DFT results

BiCrTeO6 (P-31c) | r2SCAN+U | mean on site force constant (Bi) 136 N/m | mean on site force constant (Cr) 386 N/m | mean on site force constant (Te) 709 N/m | mean on site force constant (O) 217 N/m